Simulation summary

cesium silver aluminum bromide (CsAgAl₂Br₈) (P3̄) was studied in r2SCAN+rVV10, where its band centre from the valence band top (filled shells, Br 4p) equals -2.00 eV.
cesium iron titanium sulfide (Cs₂FeTiS₄) (Fddd) was studied in r2SCAN+rVV10, where its band centre from the valence band top (filled shells, S 3p) equals -2.70 eV.
the Ba-In-Bi compound Ba₃InBi₃ (P6₃/m) was studied in r2SCAN+rVV10, where its band centre from the valence band top (filled shells, Bi 6s) equals -9.90 eV, its electrons per atom (filled shells, Bi 6p) equals 4.5 and its band centre from the valence band top (filled shells, Bi 6p) equals -1.15 eV.
Within r2SCAN+rVV10, Pb₃AtBr₅ (C2/m) is found to have a band centre from the valence band top (filled shells, Br 4p) of -2.00 eV.
In₂ZnSe₂S₂ (C2) was studied in r2SCAN+rVV10, where its band centre from the valence band top (filled shells, Se 4p) equals -2.16 eV, its electrons per atom (filled shells, S 3p) equals 4.8 and its band centre from the valence band top (filled shells, S 3p) equals -2.45 eV.
rubidium lead tin bromide (RbPbSnBr₅) (C2/c) was studied in r2SCAN+rVV10, where its band centre from the valence band top (filled shells, Sn 5s) equals -4.78 eV, its electrons per atom (filled shells, Sn 5p) equals 1.5, its electrons per atom (filled shells, Br 4p) equals 5.5 and its band centre from the valence band top (filled shells, Br 4p) equals -1.94 eV.